formula & symmetry & theory & result \\
\hline
Na$_{3}$Pu$_{2}$HfSe$_{6}$ & C2/m & r2SCAN+rVV10 & cell volume V (Z = 2) 601.0 Å³ \\
sodium oxide & I4/mmm & r2SCAN & cell volume V (Z = 10) 415.2 Å³ \\
Mg$_{4}$ZnSTe$_{2}$Se$_{2}$ & P1 & PBEsol & cell volume V 270.8 Å³; number of atoms in the cell 10 \\
Sr$_{2}$CaIn$_{4}$O$_{9}$ & R32 & r2SCAN & cell volume V (hexagonal axes) 697.1 Å³; number of formula units Z 3 \\